crystal; symmetry; system; theory; remark; result; experiment
SnNiZr2; P21/m; -; r2SCAN; -; N(E_F) including spin-orbit coupling 0.72 per eV per atom; -
GaInCu2S4; I-4; -; r2SCAN+rVV10; -; mean atomic volume 19.6 Å3/atom; -
Al2GaIr2NiZr3; Amm2; Mössbauer hyperfine parameters of 193Ir; r2SCAN; -; Ir Mössbauer isomer shift with respect to iridium metal 1.87 mm/s; -
Fe4MnNb; F-43m; -; r2SCAN; -; "real part ε_1 of the complex permittivity for 633 nm light -0.73; imaginary part of the relative permittivity at 633 nm 34"; -
zirconia (ZrO2); C2/m; -; r2SCAN; -; E_form -3.65 eV per atom; ZrO2 (monoclinic, P21/c): formation enthalpy = -1100 kJ/mol, or -3.8 eV/atom (298 K)
Cs2Li2SiO4; P-1; at 300 K; r2SCAN; -; "a-axis phonon thermal conductivity κ_ph 1.4 W m-1 K-1; lattice contribution to the b-axis thermal conductivity 1.3 W m-1 K-1; lattice part of the thermal conductivity along c 0.84 W m-1 K-1"; -
Fe12Ca2As7; Pm; -; r2SCAN; -; g(E_F) 0.41 per eV per atom; -
SnNa4Se4; P-421c; -; r2SCAN; -; "n_o 2.115; refractive index n_c (E ∥ c) 2.096"; -
ordered CuSe0.5S0.5; P-4m2; -; r2SCAN; -; "spectral reflectance R(λ) at 450 nm 22 %; spectral reflectance R(λ) at 550 nm 81 %; spectral reflectance R(λ) at 633 nm 88 %; spectral reflectance R(λ) at 650 nm 88 %"; -
TaLaBa2O6; C2/m; -1% (001) biaxial strain; G0W0+BSE; doubtful; "E_b (lowest direct exciton) 0.624 eV; RI at 589 nm (incl. excitons) 2.149"; -
Rb4CsGeAs3; Pnma; -; HSE06; -; mean atomic volume 38.4 Å3/atom; -
amorphous Ge30As29Se41; -; -; r2SCAN with HSE06's shift; "a learned potential made the glass; this method failed a lab check: Tauc gap, between like materials"; calculated Tauc bandgap E_g 1.23 eV; -